First-principles data

Calculations on GeScSe (P4/nmm) with DFT (r2SCAN) yield a plasma frequency of 5.29 eV, a r.m.s. Fermi speed of 8.08 ×10⁵ m/s, an electrical resistivity times electron MFP of 16.6 ×10⁻¹⁶ Ω m², an ωp,min of 1.41 eV, an ωp,max of 6.40 eV and a resistivity × MFP along the best axis of 11.6 ×10⁻¹⁶ Ω m².